Formula, Space group, Functional, ħω_p [eV], r.m.s. Fermi speed [×10⁵ m/s], Interconnect figure of merit ρλ [×10⁻¹⁶ Ω m²], Lowest plasma frequency ωp [eV], max. plasma freq. [eV], Best-axis ρλ [×10⁻¹⁶ Ω m²]
Sr3AgAl3, C2/m, r²SCAN, 2.60, 3.32, 25.8, 1.85, 2.91, 20.8
Al9Zn2Y3, No. 71, r²SCAN, 3.93, 6.53, 22.7, 3.63, 4.43, 19.2